formula  symmetry  theory  remark  result
Fe2WCSn  P4/mmm  r²SCAN  another spin order may be lower  net moment 3.96 μB/formula unit
orthorhombic La4O4S3  Amm2  vdW-DF-cx  -  magnetic moment 0.00 μB per formula unit
NbCoIrAl  F-43m  r²SCAN  -  total spin moment 2.0 μB/formula unit
orthorhombic MnNi2  Cmmm  r²SCAN  the magnetic order is undecided  net magnetic moment 4.87 μB/formula unit
cubic TiRuAl2  Fm-3m  r²SCAN  another spin order may be lower  total spin moment per formula unit 0.57 μB
orthorhombic WMnO4  Cmmm  GGA-PBE  another spin order may be lower  total magnetic moment 4.46 μB/formula unit
tetragonal Nb3Se2  I4/mmm  r2SCAN+rVV10  -  total spin moment per formula unit 0.00 μB
tetragonal Mn4Fe  I4/m  r²SCAN  other calculations of this phase find no net moment  magnetic moment 6.50 μB/formula unit